At the LDA level, a sheet of MoSeTe (remark: doubtful) shows an ionization energy of 5.19 eV. At the r2SCAN+rVV10 level, Ra$_{3}$IBr$_{5}$ (Imm2) shows a net spin moment of 0.00 μ_B/atom. At the r2SCAN+rVV10 level, Co$_{3}$Fe$_{2}$O$_{5}$(OH)$_{5}$ (P1) shows a net spin moment of 0.00 μ_B/atom. According to PBEsol, NiB (Cmcm) (+3% biaxial strain in the (001) plane) has a lowest optical phonon frequency at Γ (imaginary shown as negative) of 196.2 1/cm, a dimensionless electron–phonon coupling λ$_{el}$-ph of 0.243 and an electron mean free path (EMFP) at room temperature of 10.54 nm. At the r2SCAN level, Na$_{2}$Sr$_{2}$(O$_{2}$)$_{3}$ (I2$_{1}$3) shows a mass density of 3.95 g/cm³, an energy above the lowest-energy combination of other phases of 68 meV per atom and an E$_{coh}$ per atom of 3.95 eV/atom. According to r2SCAN, ScMo$_{2}$B$_{4}$ (Immm) has a mass density of 6.65 g/cm³, an E$_{coh}$ per atom of 6.43 eV/atom and a DOS at E$_{F}$ of 0.21 per eV per atom. According to PBE, Li4Zn4As3P (P-43m) has a formation energy from the elements of -0.53 eV/atom. According to PBE, MgGaAl (Pnma) has a V/N of 18.9 Å³/atom. In experiments on SnO2 (rutile, P42/mnm), the band gap is 3.5 eV. At the HSE06@PBE level, stannic oxide (P-3m1) shows a calculated min. direct gap of 3.313 eV. According to LDA, PbSn$_{4}$Te$_{5}$ (I4/mmm) (+3% biaxial strain parallel to (100), zero out-of-plane strain) has a calculated VBM–CBM gap of 0.00 eV. According to PBE, CsCaPS$_{4}$ (P2$_{1}$) has a formation energy from the elements of -1.18 eV/atom. At the r2SCAN level, LiRhAl$_{2}$ (Fm-3m) shows a 300 K resistivity of 8-nm-wide square nanowires calculated with the r²SCAN functional of 19.4 μΩ-cm.